When Tl3Ca2USe6 (No. 12) is calculated with r2SCAN+rVV10, the energy above hull is 0.0 meV/atom, the cohesive energy is 4.19 eV/atom, the density is 6.73 g/cm³ and the formation energy with spin-orbit coupling is -1.353 eV/atom. When monoclinic Tl$_2$PbGeCl$_6$ (C2/m, no. 12) is calculated with r2SCAN+rVV10, the energy above hull is 65 meV/atom, the cohesive energy is 3.15 eV/atom, the density is 5.04 g/cm³ and the formation energy with spin-orbit coupling is -1.105 eV/atom. We ran r2SCAN+rVV10 on triclinic C$_{12}$H$_{14}$Cl$_4$N$_2$Pt (P$\bar{1}$, no. 2) and found that its energy above hull is 154 meV/atom, its cohesive energy is 4.66 eV/atom, its density is 2.45 g/cm³ and its formation energy with spin-orbit coupling is -0.225 eV/atom. We ran DFT (r2SCAN) on trigonal Tl$_3$Bi(AsO$_4$)$_2$ (P$\bar{3}$m1, no. 164) and found that its energy above hull is 58 meV/atom, its cohesive energy is 3.88 eV/atom, its density is 7.50 g/cm³ and its formation energy with spin-orbit coupling is -1.152 eV/atom.